First-principles data

Au$_3$RbSi [#160]; optB88-vdW; cell volume per atom: 24 Å³ per atom
C$_8$H$_{10}$K$_2$O$_{10}$ [#14]; r2SCAN+rVV10; 3p orbital population per K atom (occupied states): 6.0; occupied K 3p band centre relative to the VBM: -10.72 eV; 1s orbital population per H atom (occupied states): 0.5; occupied H 1s band centre relative to the VBM: -5.85 eV; 2p orbital population per C atom (occupied states): 2.3; occupied C 2p band centre relative to the VBM: -4.80 eV
ordered Mg$_{0.5}$Zn$_{1.5}$Pt [#191]; r²SCAN; theoretical electronic band gap: 0.0 eV
AlCoFeNb [#216]; r²SCAN; shortest Fe–Al bond length: 2.58 Å; shortest Nb–Co bond length: 2.58 Å; shortest Nb–Fe bond length: 2.58 Å
CuKS$_3$Te [#63]; HSE06; theoretical min. direct gap: 0.53 eV; theoretical band gap including spin-orbit coupling: 0.35 eV; theoretical direct gap E$_g$,dir with spin-orbit coupling included: 0.48 eV
MgMn$_3$P$_4$Rh$_3$ [#187]; r²SCAN; EFG tensor eigenvalue V$_{zz}$ for Mg: 0.01 ×10²¹ V/m²; EFG tensor eigenvalue V$_{zz}$ for Mn: -4.44 ×10²¹ V/m²; asymmetry parameter η of the Mn EFG tensor: 0.26; modulus of the manganese nuclear quadrupole coupling e²Qq/h: 35.4 MHz; Mn NQR frequency ν$_{NQR}$ (highest line): 10.5 MHz; EFG tensor eigenvalue V$_{zz}$ for Rh: 1.32 ×10²¹ V/m²
AuInSe2 [P42/m]; r2SCAN+rVV10; E$_{hull}$: 64 meV atom⁻¹; energy of cohesion: 3.34 eV/atom; density ρ: 6.46 g/cm³; ΔH$_f$ (incl. SOC): -0.365 eV/atom
diamond(110)/CaPb$_3$ interface; r²SCAN; interfacial energy per unit area (γ$_{int}$): 4.59 J m⁻²